DFT results

* B2 ScPt (space group Pm-3m): r2SCAN volume of the unit cell 35.53 Å³, number of formula units Z 1, volume per atom 17.77 Å³
* orthorhombic CaNi2Pd2Ga6 (space group No. 38): r2SCAN volume of the unit cell (Z = 2) 346.5 Å³, volume per atom 15.75 Å³
* rhombohedral ZnGeSb2 (space group No. 160): r²SCAN+D4 volume of the unit cell (hexagonal axes) 339.5 Å³, number of formula units Z 3, volume per atom 28.29 Å³
* zinc blende CdS: r2SCAN volume of the unit cell (8 atoms) 204.0 Å³